First-principles data

Ti2V2O7 (titanium vanadium oxide) (space group C2/m); r2SCAN+U; AFM ordering temperature (T_N) 25 K; molecular-field ordering temperature 51 K; T_CW 25 K; spin wave (SW) bandwidth W_SW 24 meV; maximum magnon velocity v_max 2.6 km/s; minimum magnon velocity v_min 0.87 km/s
Li3PrAs2 (lithium praseodymium arsenide) (space group P-3m1); r2SCAN shifted to the HSE06 gap; refractive index for 589 nm light polarised normal to the c axis 4.01; refractive index n_c at 589 nm 3.16
FeSb2 (iron antimonide) (space group Pnnm); DFT-LDA; electronic DOS in a window of about ±0.2 eV centered on the Fermi energy 0.486 states/eV per atom
Al2O3 (aluminum oxide) (space group C2/m), Zn hopping between interstitial positions, θ-phase, neutral; HSE06 hybrid DFT; ΔE_m ([0 1 0] direction) 0.44 eV
Ca3CeNp2N6 (calcium cerium neptunium nitride) (space group C2/m); r2SCAN meta-GGA; separation of the two highest valence bands in the VBM spin channel 0.03 eV
CeGd3S6 (cerium gadolinium sulfide) (space group P2_1/m); r2SCAN meta-GGA; energy above the convex hull 0.0 meV/atom; crystal binding energy relative to isolated atoms 5.76 eV atom⁻¹; density 5.45 g cm⁻³
Ca-Ag-Ga compound Ca2Ag3Ga (space group Cm); r2SCAN meta-GGA; mean Bader charge on calcium atoms 1.39 e; mean Bader charge on silver atoms -0.78 e; mean Bader charge on gallium atoms -0.45 e
AgAlCl5 (silver aluminum chloride) (space group C2/c); r2SCAN+rVV10; energy above the convex hull 32 meV/atom; crystal binding energy relative to isolated atoms 3.20 eV atom⁻¹; density 2.79 g cm⁻³